DFT results

r2SCAN gives hexagonal TaV₂ (No. 194) a DOS at the Fermi level (SOC included) of 0.78 per eV per atom and a binding energy per atom relative to free atoms (SOC included) of 5.73 eV per atom.